Li₂AlSi₂ in No. 141 | DFT (r2SCAN) | ρ_calc 2.01 g/cm³ | energy relative to competing phases 250 meV/atom | cohesive energy 3.20 eV/atom | electronic density of states at the Fermi level N(EF) 0.38 per eV per atom
BaBe₂(BO₃)₂ in No. 12 | DFT (r2SCAN) | ρ_calc 3.76 g/cm³ | cohesive energy 6.50 eV/atom
SrPdS₂ in No. 63 | DFT (r2SCAN) | ρ_calc 4.56 g/cm³ | energy relative to competing phases 87 meV/atom
Zr₆Au₂O in No. 139 | DFT (r2SCAN) | ρ_calc 9.15 g/cm³ | energy relative to competing phases 13 meV/atom | cohesive energy 5.83 eV/atom | electronic density of states at the Fermi level N(EF) 0.57 per eV per atom
W₂Mo₂N₃F₉ in No. 1 | r²SCAN+U | ρ_calc 5.19 g/cm³ | energy relative to competing phases 48 meV/atom
LaFe₄B₄ in No. 86 | DFT (PBE) | ρ_calc 7.00 g/cm³ | energy relative to competing phases -43 meV/atom | cohesive energy 5.85 eV/atom | electronic density of states at the Fermi level N(EF) 0.80 per eV per atom
BaZnSi in P-6m2 | DFT (r2SCAN) | ρ_calc 4.78 g/cm³ | energy relative to competing phases -28 meV/atom | cohesive energy 3.19 eV/atom | electronic density of states at the Fermi level N(EF) 0.26 per eV per atom
KInSe2 in I-42d | r²SCAN+rVV10 | ρ_calc 4.10 g/cm³ | energy relative to competing phases 52 meV/atom | cohesive energy 3.30 eV/atom
Sc₂BiSb in No. 123 | DFT (PBEsol) | ρ_calc 6.885 g/cm³ | mean distance to the closest neighbouring atom 2.938 Å | Sb–neighbour distance averaged over the 6 closest atoms 2.938 Å | Bi–neighbour distance averaged over the 6 closest atoms 2.938 Å
Bi₂CoTcO₆ in No. 14 | DFT (r2SCAN) | ρ_calc 9.01 g/cm³ | energy relative to competing phases 49 meV/atom | cohesive energy 4.61 eV/atom
europium hexaboride in No. 221 | DFT (r2SCAN) | ρ_calc 5.03 g/cm³ | energy relative to competing phases -176 meV/atom | cohesive energy 6.17 eV/atom | electronic density of states at the Fermi level N(EF) 0.26 per eV per atom [expt.: density 4.91 g/cm³ (300 K, pycnometric)]
SrLaNiO₄ in No. 107 | r²SCAN+U | ρ_calc 6.37 g/cm³ | electronic density of states at the Fermi level N(EF) 0.12 per eV per atom
Ba₂AuBi in No. 139 | r²SCAN+rVV10 | ρ_calc 7.90 g/cm³ | cohesive energy 3.70 eV/atom
Ca₄Ga₃Te in No. 63 | DFT (PBE) | ρ_calc 3.64 g/cm³ | energy relative to competing phases 30 meV/atom | cohesive energy 2.98 eV/atom | electronic density of states at the Fermi level N(EF) 0.50 per eV per atom
gamma-Nb₄N₃ | DFT (r2SCAN) | ρ_calc 8.25 g/cm³ | energy relative to competing phases 80 meV/atom | cohesive energy 6.86 eV/atom | electronic density of states at the Fermi level N(EF) 0.35 per eV per atom [expt.: NbN0.75 (alloy, γ, I4/mmm): density 8.32 g/cm³ (pycnometric)]
Rb2Co2O5 in Cccm | r²SCAN+U | ρ_calc 3.38 g/cm³
BeH₂B₂O₅ in No. 4 | DFT (PBE) | ρ_calc 2.71 g/cm³ | energy relative to competing phases 82 meV/atom | cohesive energy 5.64 eV/atom
Tl5O2I in P21/m | r²SCAN+rVV10 | ρ_calc 9.23 g/cm³ | energy relative to competing phases 38 meV/atom | cohesive energy 3.02 eV/atom
Cs₂NiSe₄ in No. 12 | r²SCAN+rVV10 | ρ_calc 4.76 g/cm³ | energy relative to competing phases 12 meV/atom | cohesive energy 3.29 eV/atom
Ca2NpSnN in P4/mmm | DFT (r2SCAN) | ρ_calc 6.42 g/cm³ | cohesive energy 4.31 eV/atom
K₄HgAs₂ in No. 166 | r²SCAN+rVV10 | ρ_calc 3.23 g/cm³ | energy relative to competing phases -67 meV/atom | cohesive energy 2.06 eV/atom
tantalum ditelluride in No. 164 | r²SCAN+D4 | ρ_calc 8.60 g/cm³ | energy relative to competing phases 20 meV/atom | electronic density of states at the Fermi level N(EF) 0.45 per eV per atom [expt.: TaTe2 (monoclinic, C2/m): density 9.4 g/cm³ (298 K)]
U₂OsC₂ in No. 139 | DFT (r2SCAN) | ρ_calc 15.25 g/cm³ | energy relative to competing phases -53 meV/atom | cohesive energy 7.14 eV/atom | electronic density of states at the Fermi level N(EF) 0.40 per eV per atom
Ta2CTe2 in P-3m1 | r²SCAN+rVV10 | ρ_calc 10.59 g/cm³ | energy relative to competing phases -13 meV/atom | cohesive energy 6.44 eV/atom | electronic density of states at the Fermi level N(EF) 0.17 per eV per atom
Zr₂IBr₃ in No. 8 | r²SCAN+rVV10 | ρ_calc 5.48 g/cm³ | energy relative to competing phases 16 meV/atom | cohesive energy 4.36 eV/atom
SrAg₂ in No. 74 | DFT (r2SCAN) | ρ_calc 6.58 g/cm³ | energy relative to competing phases -56 meV/atom | electronic density of states at the Fermi level N(EF) 0.34 per eV per atom
TaNbN₂Cl₂ in No. 25 | r²SCAN+rVV10 | ρ_calc 5.93 g/cm³ | energy relative to competing phases 67 meV/atom | cohesive energy 5.97 eV/atom | electronic density of states at the Fermi level N(EF) 0.26 per eV per atom
(H₃O)Cl in No. 160 | r²SCAN+rVV10 | ρ_calc 1.67 g/cm³ | energy relative to competing phases -32 meV/atom | cohesive energy 3.20 eV/atom
Sr7Cl2F12 in P-6 | DFT (r2SCAN) | ρ_calc 4.48 g/cm³ | energy relative to competing phases 9 meV/atom | cohesive energy 5.28 eV/atom
La₂CuSbS₅ in No. 46 | DFT (r2SCAN) | ρ_calc 5.31 g/cm³ | energy relative to competing phases 2 meV/atom | cohesive energy 4.77 eV/atom
Cs₂Li₃Br₅ in No. 12 | r²SCAN+rVV10 | ρ_calc 3.75 g/cm³ | energy relative to competing phases 6 meV/atom | cohesive energy 3.24 eV/atom
BaSr₂IrO₅ in No. 71 | DFT (r2SCAN) | ρ_calc 7.10 g/cm³ | energy relative to competing phases 4 meV/atom | cohesive energy 5.37 eV/atom | electronic density of states at the Fermi level N(EF) 0.21 per eV per atom